Computed values

r2SCAN+rVV10 gives monoclinic BiRh₂Sb (P2₁/m, monoclinic) a cell volume V of 158.6 Å³, a number of formula units Z of 2 and a volume per atom of 19.82 Å³. GGA-PBEsol gives orthorhombic Ta₂F (Fmmm, orthorhombic) a cell volume V (Z = 4) of 188.2 Å³ and a volume per atom of 15.69 Å³. GGA-PBEsol predicts that rhombohedral Fe₂TeSe (R3̄m, rhombohedral) (remark: doubtful) has a cell volume V (hexagonal axes, 12 atoms) of 189.1 Å³. r2SCAN+rVV10 predicts that hexagonal Cd₂Ba₂As₂O (P6₃/mmc, hexagonal) has a cell volume V (Z = 2) of 356.4 Å³. MACE-MPA-0 (machine-learned potential) predicts that orthorhombic ZnCd₂S₂Se (Imm2, orthorhombic) has a cell volume V (12 atoms) of 303.8 Å³. MACE-MPA-0+D3(BJ) (machine-learned potential) predicts that orthorhombic Li₃NO₄ (Pnma, orthorhombic) has a cell volume V (32 atoms) of 293.7 Å³. GFN1-xTB (tight binding) gives monoclinic GaAlIn₂N₄ (Pm, monoclinic) a cell volume V of 118.2 Å³ and a number of atoms in the cell of 8. PET-OMAD-S (machine-learned potential) gives PbHg2Se2Te (Immm) a cell volume V (12 atoms) of 316.0 Å³ and a volume per atom of 26.33 Å³. LDA gives C (Fd-3m) a cell volume V (8 atoms) of 44.14 Å³. PBEsol+SOC predicts that monoclinic CaAsH (P2₁/m, monoclinic) has a cell volume V (Z = 2) of 109.5 Å³ and a volume per atom of 18.25 Å³. GGA-PBEsol gives monoclinic Hg₃Zn₂S₂Te₃ (Cm, monoclinic) a cell volume V (20 atoms) of 555.6 Å³. GGA-PBEsol gives hexagonal Bi₂KCs₅ (P6̄m2, hexagonal) a cell volume V of 428.3 Å³ and a number of formula units Z of 1. r2SCAN+U predicts that CuMgMn4O8 (P1) has a cell volume V of 151.3 Å³, a number of formula units Z of 1 and a volume per atom of 10.81 Å³. r2SCAN+U gives orthorhombic CuSrBaO₃ (Imm2, orthorhombic) a cell volume V (Z = 2) of 190.1 Å³ and a volume per atom of 15.84 Å³. PET-OMat-S (machine-learned potential) predicts that tetragonal VMnMg₂O₆ (P4/mmm, tetragonal) has a cell volume V of 108.1 Å³ and a number of atoms in the cell of 10. r2SCAN+rVV10 gives trigonal LiP₃ (P3₁12, trigonal) a cell volume V of 236.5 Å³, a number of atoms in the cell of 12 and a volume per atom of 19.71 Å³.